* perovskite YGaO3: r²SCAN S_vib(50 K) 4.0 J/(mol K), S_vib(100 K) 19.5 J/(mol K), S_vib(200 K) 58.5 J/(mol K), S_vib(298 K) 93.5 J/(mol K), S_vib(600 K) 169.5 J/(mol K), S_vib(1000 K) 230.5 J/(mol K)
* Li2BaMg2Ge2 [R-3m, No. 166]: r²SCAN E_above_hull 0.0 meV atom⁻¹, atomization energy per atom 2.85 eV per atom, D(E_F) 0.05 per eV per atom, γ_band 0.91 mJ/(mol K²), theoretical density 3.59 g/cm³
* Ag3CdBeIn3Te8 [P-4, No. 81]: a learned potential, harmonic, at constant volume, on a structure that the potential relaxed and DFT didn't harmonic heat capacity at 298 K by a learned potential 382 J/(mol K)
* Pt3Si4 [C2/m, No. 12]: r²SCAN E_above_hull 53 meV atom⁻¹, atomization energy per atom 5.64 eV per atom, D(E_F) 0.30 per eV per atom, γ_band 4.90 mJ/(mol K²), theoretical density 10.35 g/cm³, formation enthalpy with spin-orbit coupling -0.527 eV per atom